Computed values

monoclinic Ag₂AuAlF₆ (space group No. 12) was studied in r²SCAN, where its strongest infrared line wavenumber equals 601 cm-1, its intensity of the strongest IR band equals 538 km/mol, its summed IR intensity ΣI_IR equals 2568 km/mol and its highest longitudinal-optic (LO) polar mode frequency equals 667 cm-1.

Within vdW-DF3-opt2, orthorhombic TaMoS₄ (space group No. 51) (remark: doubtful: it includes the strain energy of another functional's geometry) is found to have a ΔH_f of -1.13 eV per atom.

Within r²SCAN+rVV10, tetragonal AgAlGeTe₄ (space group No. 82) (at 300 K) is found to have a percentage ratio of third-order to harmonic forces under classical thermal sampling of 20, a percent 4-phonon contribution to τ⁻¹ of heat-carrying phonons of 13 and a 100 × κ_C/(κ_P + κ_C) of 2.

Within r²SCANh, trigonal Cs₂MgCrH₆ (space group No. 164) is found to have a net magnetic moment μ of 0.20 μ_B/atom.

Rh2SiAs (space group Pmn21) was studied in r²SCAN, where its plasma frequency ω_p equals 3.64 eV, its r.m.s. Fermi speed equals 7.00 ×10⁵ m/s, its λ × ρ_0 equals 26.4 ×10⁻¹⁶ Ω m², its lowest free-carrier plasma energy equals 2.42 eV, its ħω_p (max) equals 4.89 eV and its ρλ along the most favorable axis equals 14.7 ×10⁻¹⁶ Ω m².

V6MnNi (space group Pm-3) was studied in r²SCAN, where its unscreened plasma energy of the conduction electrons equals 3.67 eV, its lowest plasmon energy equals 11.62 eV, its quasi-static Q_LSPR (−ε_1/ε_2) at 633 nm equals 0.32, its opaque-surface solar absorptance α_sol equals 33 %, its luminous transmittance of a 10 nm thick film equals 14 % and its average interband contribution to Im(ε) in the 800–2500 nm range equals 68.

Sc2V2C3 (space group C2/m) was studied in r²SCAN, where its interband contribution to ε_2 at 3 eV equals 11 and its interband contribution to ε_2 at 5 eV equals 10.

Ti5Ta2Nb2 (space group P-1) was studied in r²SCAN, where its ρλ along the worst axis equals 17.2 ×10⁻¹⁶ Ω m².

hexagonal Sc₃ZnO (space group No. 176) was studied in r²SCAN, where its net magnetic moment μ equals 0.20 μ_B/atom.

Within r²SCAN+rVV10, monoclinic Ni₂PtS₆ (space group No. 12) (at 600 K) is found to have a lattice thermal conductivity along the a axis of 2.3 W m⁻¹ K⁻¹, a lattice thermal conductivity along the b axis of 41 W m⁻¹ K⁻¹ and a κ_L along c of 18 W m⁻¹ K⁻¹.

tetragonal AgMn₂InTe₄ (space group No. 121) (+0.75% biaxial strain in the (001) plane) was studied in GGA-PBEsol, where its calculated bandgap equals 0.84 eV.

hexagonal Ba₃SbBO₃ (space group No. 194) was studied in r²SCAN+rVV10, where its 11 component of the elastic stiffness tensor in Voigt notation equals 107 GPa, its 12 component of the elastic stiffness tensor in Voigt notation equals 38.6 GPa, its 13 component of the elastic stiffness tensor in Voigt notation equals 27.5 GPa, its 33 component of the elastic stiffness tensor in Voigt notation equals 67.3 GPa and its 44 component of the elastic stiffness tensor in Voigt notation equals 26.0 GPa.